Computed values

We ran SCAN on CsCoBr3 [Pm-3m] (remark: not the ground state) and found that its total magnetization per formula unit is 2.43 Bohr magnetons. We ran r2SCAN on VMnFe4Si2 [P4/mmm] and found that its total magnetization per formula unit is 0.00 Bohr magnetons. We ran r2SCAN+rVV10 on BaReO3Cl3 [P31c] and found that its total magnetization per formula unit is 0.00 Bohr magnetons. When Fe4Ir3Al [Immm] is calculated with r2SCAN, the total magnetization per formula unit is 14.28 Bohr magnetons. We ran r2SCAN on Rh3SnBi2 [Cmcm] and found that its total magnetization per formula unit is 0.00 Bohr magnetons. When HfTaCoSi2 [I-4m2] is calculated with PBEsol (remark: another spin order may be lower), the total magnetization per formula unit is 1.03 Bohr magnetons. When Mg3V2O6 [C2/m] is calculated with r2SCAN+rVV10, the total magnetization per formula unit is 0.00 Bohr magnetons. We ran LDA on IrRh2Ni5 [I4/mmm] and found that its total magnetization per formula unit is 3.07 Bohr magnetons. When K2AgCuO4 [Pmmm] is calculated with r2SCAN+rVV10, the total magnetization per formula unit is 0.00 Bohr magnetons. When Sc3Hf5N8 [R-3m] is calculated with r2SCAN, the total magnetization per formula unit is 0.00 Bohr magnetons. When Pt5HgZn4 [P4/m] is calculated with r2SCAN, the total magnetization per formula unit is 0.00 Bohr magnetons. When SrCrN3 [Cmcm] is calculated with r2SCAN, the total magnetization per formula unit is 1.01 Bohr magnetons.